DSH run on H6IrK2Na (Fm-3m, No. 225), (110) biaxial strain, ε = +0.8% finished: theoretical band-gap energy = 5.9 eV
r2SCAN+rVV10 run on SrGeF4 (P4/nmm) finished: theoretical band-gap energy = 4.6 eV
HSE06 run on CsZnSbTe3 (Cmcm) finished: theoretical band-gap energy = 0.2 eV
HSE06 run on Cl2Cs2I4Nb (I4/mmm, No. 139) finished: theoretical band-gap energy = 1.6 eV
HSE06 run on BaMn2S5Y (P4/mmm, No. 123) finished: theoretical band-gap energy = 0.0 eV
HSE06 run on OSeTe (P2_1/m, No. 11) finished: theoretical band-gap energy = 1.9 eV
r2SCAN run on RbLiBr2 (Immm), +1.5% uniaxial strain along [100] finished: theoretical band-gap energy = 4.9 eV
SCAN run on AsPSc2 (R-3m, No. 166) finished: theoretical band-gap energy = 0.0 eV
HSE06 run on AlMgN4NbW (P3m1, No. 156) finished: theoretical band-gap energy = 0.7 eV
HSE06 run on F6LiMgMo (P-31c, No. 163) finished: theoretical band-gap energy = 4.6 eV
M06 run on ZrAs2O6F2 (P-3m1) finished: theoretical band-gap energy = 6.7 eV
HSE06 run on Na3Ag3CdBr8 (R-3m) finished: theoretical band-gap energy = 3.6 eV
HSE06 run on GaNiSn (F-43m, No. 216) finished: theoretical band-gap energy = 0.0 eV
r2SCAN run on K2NaO4P (I-4, No. 82) finished: theoretical band-gap energy = 4.9 eV
revTPSS run on Au6GeRb2Sn (R3m, No. 160) finished: theoretical band-gap energy = 0.0 eV
G0W0 with spin-orbit coupling run on PbS3SeSr3 (P4/mmm, No. 123) finished: theoretical band-gap energy = 1.5 eV
r2SCAN run on Ta4GaSiC2 (P-6m2) finished: theoretical band-gap energy = 0.0 eV
GW (G₀W₀@HSE06) run on PbSn2Te3 (P-3m1) finished: theoretical band-gap energy = 0.6 eV
PBEsol run on Ni2Si3Ti (I4/mmm, No. 139), (101) slab, slab thickness = 7.3 Å finished: theoretical band-gap energy = 0.0 eV
MN12-SX run on AgGaMg2SeTe3 (Cm, No. 8) finished: theoretical band-gap energy = 2.2 eV
HSEsol run on rock salt FNa finished: theoretical band-gap energy = 8.5 eV; vs measured: band gap = 11.6 eV (NaCl structure)
HSE06 run on CMg19N9S2Sb (P6_3/mmc, No. 194) finished: theoretical band-gap energy = 0.9 eV
r2SCAN run on Pd2Zn (I4/mmm) finished: theoretical band-gap energy = 0.0 eV
r2SCAN run on AsCd2HgI3 (Pm, No. 6) finished: theoretical band-gap energy = 1.3 eV
r2SCAN run on Al3Hf3Zn (C2/m, No. 12) finished: theoretical band-gap energy = 0.0 eV
optB86b-vdW run on Pd2SnTi (P4/mmm, No. 123) finished: theoretical band-gap energy = 0.0 eV
HSE06 run on Sr2Cr0.5Al0.5TaO6 (Fm-3m), random alloy (remark: The cell didn't keep the structure that is given, since the atoms of one kind of site moved 0.14 Å together, so its values are those of a distorted form) finished: theoretical band-gap energy = 4.3 eV
HSE06+D3(BJ) run on HfS2Se3TeV2 (Cm, No. 8) finished: theoretical band-gap energy = 0.0 eV
HSE06 run on Li2HgPb (P4/mmm) finished: theoretical band-gap energy = 0.0 eV
HSE06 run on Bi25O35(AsO4) (P1) finished: theoretical band-gap energy = 0.0 eV
HSE06 run on Cr3N2 (C2/m, No. 12) finished: theoretical band-gap energy = 0.0 eV
HSE06 run on La2S2Te (P-3m1, No. 164) finished: theoretical band-gap energy = 2.6 eV